Compound & Symmetry & Method & Result \\
\hline
MgRh2Sr2 & Immm & DFT (r2SCAN) & ρλ along the worst axis 28.2 ×10⁻¹⁶ Ω m² \\
Cu3Ga8Pt2 & Cmmm & DFT (r2SCAN) & ρλ along the worst axis 14.7 ×10⁻¹⁶ Ω m² \\
Ag2FePd5 & I4/mmm & DFT (r2SCAN) & ρλ along the worst axis 50.4 ×10⁻¹⁶ Ω m² \\
In3PdPt2Y3 & P-62m & DFT (r2SCAN) & ρλ along the worst axis 23.7 ×10⁻¹⁶ Ω m² \\
GaHf3Ni12 & P4/mmm & DFT (r2SCAN) & ρλ along the worst axis 57.0 ×10⁻¹⁶ Ω m²; spin polarization P of the electric current 9 % \\
Hf3In4 & P4/mbm & DFT (r2SCAN) & ρλ along the worst axis 30.0 ×10⁻¹⁶ Ω m² \\
Mg2Pt5Sb & Pbam & DFT (r2SCAN) & ρλ along the worst axis 19.3 ×10⁻¹⁶ Ω m² \\
Ga3Si2Sr2 & C2/m & DFT (r2SCAN) & ρλ along the worst axis 31.9 ×10⁻¹⁶ Ω m² \\
Sc3GaO & C2/m & DFT (r2SCAN) & ρλ along the worst axis 38.9 ×10⁻¹⁶ Ω m² \\
Sc7Zr5 & Cm & DFT (r2SCAN) & ρλ along the worst axis 37.8 ×10⁻¹⁶ Ω m²; spin polarization P of the electric current -6 % \\
Ti3VS4 & P2/m & DFT (r2SCAN) & ρλ along the worst axis 26.4 ×10⁻¹⁶ Ω m²; spin polarization P of the electric current -12 % \\
Ca8Pd2Sb & C2/m & DFT (r2SCAN) & ρλ along the worst axis 37.4 ×10⁻¹⁶ Ω m² \\